DFT (r2SCAN) gives Ra₂ZnIrO₆ (space group Fm3̄m, no. 225) a separation of the two highest valence bands in the VBM spin channel of 0.00 eV.